Calculated properties

When Ba6AsN2Br3 [C2/m] is calculated with HSE06, the calculated minimum direct energy gap is 2.02 eV and the bandgap calculated with spin–orbit coupling (SOC) is 2.01 eV.
When SrSc2O4 [Cmcm] is calculated with r²SCAN, the lattice parameter along the a axis is 3.179 Å, the b-axis length is 10.45 Å, the c-axis lattice parameter is 10.60 Å, the volumetric mass density is 4.557 g cm⁻³ and the ⟨d<sub>NN</sub>⟩ is 2.145 Å. As measured, SrSc2O4 (Pnma) has a density of 4.59 g/cm³.
When LiAgInF6 [P42nm] is calculated with r²SCAN, the energy above the convex hull is 49 meV/atom, the cohesive energy per atom is 3.71 eV/atom and the volumetric mass density is 4.89 g cm⁻³.
When orthorhombic gallium iron oxide is calculated with r2SCAN+U, the energy above the convex hull is 10 meV/atom and the volumetric mass density is 5.51 g cm⁻³. As measured, it has a density of 5.53 g/cm³ (orthorhombic, single crystal, X-ray density, Ga(2-x)Fe(x)O3 with x near 1, X-ray diffraction).
When Ba3As2P [P-62m] (temperature: 300) is calculated with Boltzmann equation in the hybrid HSE06, the average κ<sub>L</sub> at 300 K (HSE06, BTE) is 2.39 W m-1 K-1, the κ<sub>L</sub> along the lowest-κ direction at 300 K (HSE06, BTE) is 2.36 W m-1 K-1, the lattice thermal conductivity anisotropy ratio κ<sub>max</sub>/κ<sub>min</sub> at 300 K (BTE, HSE06) is 1.02, the phonon ⟨Γ/ω⟩ at 300 K (HSE06, BTE) is 2.01 % and the ratio of coherences' conductivity κ<sub>C</sub> to total lattice thermal conductivity at 300 K (Boltzmann equation, HSE06) is 4.69 %.
When Ni<sub>i</sub> diffusion in BN (boron nitride) [P6<sub>3</sub>/mmc, #194] (hexagonal, q = 0) is calculated with r²SCAN, the E<sub>mig</sub> within the (0 0 1) plane is 0.03 eV.
When LiReO<sub>2</sub>F<sub>4</sub> [P-42<sub>1</sub>m, #113] is calculated with r2SCAN+rVV10, the Re quadrupolar coupling magnitude is 1069 MHz, the highest NQR transition frequency for Re is 293 MHz, the principal component of the electric field gradient at the oxygen site is 8.03 ×10²¹ V/m², the O-site field-gradient asymmetry parameter is 0.23, the O quadrupolar coupling magnitude is 4.97 MHz and the highest NQR transition frequency for O is 1.48 MHz.
When Sr<sub>3</sub>InP<sub>3</sub>(101) surface [Pnma, #62] (Sr (out of SrP) termination above P (out of SrP) and Sr, from the bulk band edges) is calculated with HSE06, the VBM depth below vacuum is 2.95 eV.
When Mn2F7 [C2/m] is calculated with r2SCAN+U, the heat of formation is -2.56 eV/atom.
We ran r²SCAN on InAl<sub>3</sub>As<sub>2</sub>Sb<sub>2</sub> [R3m, #160] and found that its frequency of the lowest Γ-point optical mode (negative values denote imaginary frequencies) is 42.35 cm-1.
We ran r2SCAN+U on KBe2CrF8 [R-3] and found that its magnetisation μ<sub>0M</sub> is 0.23 T.
When spinel magnesium indate [Fd-3m, #227] is calculated with r²SCAN, the electron polaron coupling constant α is 1.16, the polaron binding energy E<sub>pol</sub> (electron) is 86 meV, the polaron-renormalized electron effective mass is 0.35 mₑ, the Fröhlich coupling constant α for holes is 4.01, the hole-polaron binding energy E<sub>b</sub> is 312 meV and the average longitudinal optical (LO) phonon energy is 74 meV.
We ran r²SCAN on CoPtGe [P2<sub>1</sub>/m, #11] and found that its principal component of the electric field gradient at the cobalt site is 3.73 ×10²¹ V/m², its Co quadrupolar coupling magnitude is 37.9 MHz, its highest NQR transition frequency for Co is 8.04 MHz, its principal component of the electric field gradient at the germanium site is -3.05 ×10²¹ V/m² and its Ge-site field-gradient asymmetry parameter is 0.44.
We ran r2SCAN+U+rVV10 on MnPuI<sub>6</sub> [P-31m, #162] and found that its electron occupation of the 3d subshell per manganese atom is 5.3, its occupied Mn 3d band centre relative to the VBM is -3.85 eV, its electron occupation of the 6d subshell per plutonium atom is 2.5, its electron occupation of the 5f subshell per plutonium atom is 5.1, its occupied Pu 5f band centre relative to the VBM is -1.47 eV and its electron occupation of the 5p subshell per iodine atom is 5.2.
When Cd<sub>2</sub>Hg<sub>2</sub>ZnS<sub>5</sub>(100) surface [I-4m2, #119] (6.1-Å-thick slab) is calculated with LDA, the surface energy γ is 0.60 J/m².
We ran GAM on tetragonal Nb<sub>5</sub>Ge<sub>3</sub> and found that its DOS within ~0.4 eV of E<sub>F</sub> is 0.455 states/eV per atom.